| Crystal | Space group | Functional | States at the Fermi level per eV per atom of its element (Ga 4s) | States at the Fermi level per eV per atom of its element (Ga 4p) | States at the Fermi level per eV per atom of its element (Zr 4d) | States at the Fermi level per eV per atom of its element (S 3p) |
|---|---|---|---|---|---|---|
| GaZr5S8 | C2/m | r²SCAN | 0.019 | 0.52 | 1.17 | 0.11 |